According to r²SCAN, AuSn2:Co (2 Co_Au per 8 Au sites) has an excess volume relative to the pure elements of -0.60 %, a formation enthalpy of -0.1122 eV/atom and a decomposition energy (compound minus competing phases) of 0.0182 eV/atom. According to GGA-PBEsol, cubic Zr3Ti (Pm-3m) has a direction-averaged CLTE at 300 K of 7.604 ×10⁻⁶ K⁻¹, a mode-averaged Grüneisen parameter at T = 300 K of 1.137, a constant-pressure heat capacity at 300 K of 101.84 J/(mol K) and an entropy at 298.15 K of 166.20 J/(mol K).